DFT results

formula; space group; method; unit cell volume (hexagonal axes, Z = 3) [Å³]
BaAgCu2 intermetallic; R-3m, #166; HISS; 294.1